Computed values

| Compound | Space group | Functional | Remark | Result |
|---|---|---|---|---|
| Ca2ZnSb2 (calcium zinc antimonide) | C2/m, No. 12 | HSE06 | - | volume of the unit cell 553.1 Å³; number of atoms in the cell 20 |
| Ta3VSe10 | Cm | PBEsol | - | cell volume V (Z = 2) 787.7 Å³ |
| TiTaGe (titanium tantalum germanide) | I4/mmm, No. 139 | AM05 | - | cell volume V (Z = 4) 199.7 Å³; volume per atom 16.64 Å³ |
| Ta-Rh compound TaRh | P4/mmm, No. 123 | PBEsol | - | unit cell volume 30.77 Å³; number of formula units Z 1 |
| Rb2SnTe5 (rubidium tin telluride) | I4/mcm, No. 140 | r2SCAN+rVV10 | - | cell volume 1175 Å³; number of formula units Z 4 |
| CaTlVO4 (calcium thallium vanadium oxide) | P2_12_12_1, No. 19 | PBE+U | - | cell volume V (Z = 4) 457.8 Å³ |
| YZrNb2Ge2 (yttrium zirconium niobium germanide) | P4mm, No. 99 | BEEF-vdW | - | unit cell volume (6 atoms) 120.2 Å³ |
| Sn2GeSiO8 | C2, No. 5 | MACE-MPA-0 (machine-learned potential) | - | cell volume V 436.5 Å³; number of formula units Z 2 |
| CaPd2Sn | Fm-3m | PBEsol | - | unit-cell volume 295.7 Å³; number of formula units Z 4; volume per atom 18.48 Å³ |
| D024 ZrPd3 | P6_3/mmc, No. 194 | r2SCAN | - | volume of the conventional unit cell 255.9 Å³; number of atoms in the cell 16; volume per atom 15.99 Å³ |
| CuCrF8 (copper chromium fluoride) | P-1, No. 2 | r2SCAN+U | - | cell volume V 263.6 Å³; number of atoms in the cell 20 |
| W-Zn-Al compound WZnAl2 | I-4m2, No. 119 | PBEsol | - | unit cell volume 115.2 Å³; number of atoms in the cell 8 |
| K2InGaTe4 (potassium indium gallium telluride) | C2, No. 5 | PBEsol | - | unit cell volume 1784 Å³; number of formula units Z 6; volume per atom 37.16 Å³ |
| β-HgS | F-43m | r2SCAN+D3(BJ) | - | unit cell volume 206.2 Å³; number of formula units Z 4 |
| defect chalcopyrite HgGa2Te4 | I-4 | r2SCAN | - | volume of the unit cell (Z = 2) 457.8 Å³; volume per atom 32.70 Å³ |
| CuMoO4 (copper molybdenum oxide) | Cmcm, No. 63 | PBEsol | - | unit cell volume 303.9 Å³; number of atoms in the cell 24; volume per atom 12.66 Å³ |
| Hg2GePbBi4 | I-4, No. 82 | PET-OMAD-S (machine-learned potential) | - | conventional cell volume (16 atoms) 588.2 Å³; volume per atom 36.76 Å³ |
| Li2Co2(SO4)3 | Fmm2 | r2SCAN+U | - | unit-cell volume (Z = 4) 824.6 Å³ |
| ZrSiO4 | P4/mmm, No. 123 | PBEsol | - | unit cell volume (6 atoms) 56.78 Å³; volume per atom 9.463 Å³ |
| Hf3PtS4Te4 | R3m, No. 160 | MACE-MPA-0 (machine-learned potential) | - | unit cell volume (hexagonal axes) 968.1 Å³; number of formula units Z 3 |
| zincblende ZnSe | F-43m, No. 216 | PET-MAD-S 1.6 (machine-learned potential) | - | volume of the conventional unit cell (Z = 4) 181.8 Å³ |
| MgZn4SnO6 (magnesium zinc tin oxide) | P3m1, No. 156 | MACE-MPA-0 (machine-learned potential) | - | cell volume 159.6 Å³; number of formula units Z 1; volume per atom 13.30 Å³ |
| Co-Pd compound CoPd | Pm-3m, No. 221 | PBE | - | volume of the conventional unit cell (Z = 1) 27.10 Å³; volume per atom 13.55 Å³ |
| Ta-Ru-Cu compound TaRuCu4 | F-43m, No. 216 | optB86b-vdW | - | unit cell volume (24 atoms) 304.0 Å³ |
| Co-Ni-Ag compound CoNi4Ag3 | Cmmm, No. 65 | HSE06 | doubtful | conventional cell volume (Z = 2) 229.4 Å³ |
| Na6WP4 (sodium tungsten phosphide) | P6_3mc, No. 186 | r2SCAN | - | unit cell volume 514.1 Å³; number of formula units Z 2 |
| Pb2OF2 | P4_2/nmc, No. 137 | PBE | - | volume of the unit cell 413.6 Å³; number of formula units Z 4 |
| PdPtB (palladium platinum boride) | Cm, No. 8 | PET-MAD-S 1.6 (machine-learned potential) | - | unit-cell volume (Z = 8) 311.4 Å³ |
| Li2TlI3 | P-4m2 | mBEEF | - | cell volume (6 atoms) 212.2 Å³; volume per atom 35.37 Å³ |
| ε-VO(PO4) | Cc | r2SCAN | - | unit-cell volume (Z = 4) 327.3 Å³ |
| In2Ga3AsN6 | P3m1, No. 156 | PBEsol | - | conventional cell volume (12 atoms) 159.0 Å³; volume per atom 13.25 Å³ |
| Al-Nb-Mo compound AlNbMo4 | P-3m1, No. 164 | HSEsol | - | cell volume V 92.41 Å³; number of formula units Z 1 |